HSE06 hybrid DFT predicts that Ag2SrGeO4 (I222) has a volume per atom of 14.8 Å^3/atom.

r2SCAN+rVV10 gives La3InB (Pm-3m) a theoretical density of 5.98 g/cc, an energy above the convex hull of competing phases of 215 meV per atom, a cohesive energy of 4.59 eV per atom and a density of states at the Fermi level of 1.03 per eV per atom.